Computed values

AgAl2Te4 (#111) / rMS-RPBEl / unit cell volume 227.5 Å³ / number of formula units Z 1
Cd3Zn3S2Te2Se2 (#6) / PET-OMAD-S (machine-learned potential) / cell volume V (12 atoms) 309.5 Å³
BaSn2S5 (#56) / r2SCAN+D4 / cell volume V 816.3 Å³ / number of formula units Z 4
MnHgSSe (#156) / PBEsol / conventional cell volume (Z = 1) 99.62 Å³